DFT results

HSE06 with spin–orbit coupling run on ZnO–Mg0.375Cd0.1875Zn0.4375O heterointerface on a (10−10) ZnO substrate (remark: this method failed a lab check: barrier for holes) finished: valence band offset of ZnO with respect to Mg0.375Cd0.1875Zn0.4375O = 0.193 eV